According to r²SCAN+U, tetragonal Ce1 Cs1 O7 Ta2 (P4/mmm) has an E<sub>form</sub> of -3.29 eV atom⁻¹.
At the PET-OMAD-S (machine-learned potential) level, triclinic Al1 In1 Na2 S3 Se1 (P1) shows an E<sub>form</sub> of -1.00 eV atom⁻¹.
At the revTPSS level, cubic Co2 In1 Mn1 (Fm-3m) (remark: doubtful: it includes the strain energy of another functional's geometry) shows an E<sub>form</sub> of 0.04 eV atom⁻¹.
According to DFT (r2SCAN), Ca3Pd7Cu2 (R-3m) has an E<sub>form</sub> of -0.56 eV atom⁻¹.
At the hybrid DFT (HSE06) level, monoclinic Mg1 O3 Sn1 (P2<sub>1</sub>/m) shows an E<sub>form</sub> of -2.13 eV atom⁻¹.
According to r²SCAN+rVV10, orthorhombic Mg1 Se2 (Pnnm) has an E<sub>form</sub> of -0.96 eV atom⁻¹.
At the optB88-vdW level, tetragonal Ag5 Al2 Ca2 (P4/mmm) (remark: doubtful: it includes the strain energy of another functional's geometry) shows an E<sub>form</sub> of -0.27 eV atom⁻¹.
At the r²SCAN+U level, monoclinic Cl16 Ti7 (P2<sub>1</sub>/c) shows an E<sub>form</sub> of -1.87 eV atom⁻¹.
According to hybrid DFT (HSE06), CdZn4S3Te2 (R3m) has an E<sub>form</sub> of -0.74 eV atom⁻¹.
According to DFT (r2SCAN), orthorhombic In3 Ti7 Zn2 (Fmmm) has an E<sub>form</sub> of -0.20 eV atom⁻¹.
At the TPSS level, NaP3O8 (C2/m) shows an E<sub>form</sub> of -2.04 eV atom⁻¹.
According to optB88-vdW, pyrite FeS2 (Pa-3) has an E<sub>form</sub> of -0.63 eV atom⁻¹. In experiments on FeS2 (Pa-3), the formation enthalpy is -178 kJ/mol (pyrite, 298 K).